DFT results

Calculations on As3NdZn3 (Ama2) with DFT (r2SCAN) yield a cell volume of 612.9 Å³ and a number of formula units Z of 4.

With r2SCAN+rVV10, we obtain for BrIrSe (Pnma) a cell volume (Z = 4) of 269.2 Å³ and a volume per atom of 22.43 Å³.

With DFT (PBEsol), we obtain for Ba2P3Pd2Pt2 (I-4m2) a cell volume of 353.9 Å³ and a number of atoms in the cell of 18.

With MACE-MPA-0 (machine-learned potential), we obtain for Ca3ZrTiRuO9 (Amm2) a cell volume of 382.8 Å³ and a number of formula units Z of 2.

With r2SCAN+rVV10, we obtain for PaRb2S3 (C2/m) a cell volume of 722.9 Å³ and a number of formula units Z of 4.

With DFT (PBEsol), we obtain for LaCuTe2 (P-421m) a cell volume of 248.2 Å³ and a number of formula units Z of 2.

Calculations on AlInLa4O (I4mm) with r2SCAN+D3(BJ) yield a cell volume of 410.6 Å³, a number of atoms in the cell of 14 and a volume per atom of 29.33 Å³.

With revTPSS, we obtain for SiSn (Cm) a cell volume of 588.3 Å³ and a number of formula units Z of 14.